Calculated properties

orthorhombic Cu10Ni3Co3 in Cmmm by EAM (force field) → cell volume V 368.2 Å³, number of formula units Z 2
orthorhombic LaSeF in Cmcm by PET-MAD-S 1.6 (machine-learned potential) → cell volume V 322.1 Å³, number of atoms in the cell 12, volume per atom 26.85 Å³
tetragonal LuGeTe in P4/nmm by GGA-PBEsol → volume of the unit cell 137.7 Å³, number of atoms in the cell 6
MgTiZn in P4/nmm by r²SCAN+SOC → unit cell volume 104.9 Å³, number of formula units Z 2